First-principles data

compound  space group  method  formation enthalpy [eV/atom]
Zr₅BN₄  Cmcm  DFT-r2SCAN  -1.7